Calculated properties

Ta3Co3C in Fd-3m was studied in PBE, where its volume of the conventional unit cell equals 1441 Å³, its number of formula units Z equals 16 and its volume per atom equals 12.87 Å³.
Cs4PtCO3 in Cm was studied in r2SCAN+rVV10, where its cell volume (18 atoms) equals 463.5 Å³.